First-principles data

## rhombohedral Ag3NSeO3 (R3c), neutral selenium monovacancy, Se-rich conditions
r²SCAN results
change of net moment: 0.0 μB

## chalcopyrite cadmium silicon phosphide
r²SCAN results
bulk modulus: 84 GPa
experiment: bulk modulus 97 GPa (chalcopyrite)